First-principles data

According to r2SCAN+rVV10, CaBiF6 (C2/m) has a 1L electron affinity of 7.42 eV, a net moment μ_net of the free-standing layer of 1 μB per formula unit, a layer thickness between outermost atomic planes of 2.70 angstrom, a bulk interlayer spacing of 4.10 angstrom and a d_min (interlayer, atom to atom) of 2.76 angstrom.
According to r2SCAN+rVV10, Li2ZrI6 (R-3) has a 1L electron affinity of 4.46 eV, a layer thickness between outermost atomic planes of 3.35 angstrom, a single-layer strain on separation from the parent crystal of 0.0 %, a bulk interlayer spacing of 6.79 angstrom and a d_min (interlayer, atom to atom) of 4.17 angstrom.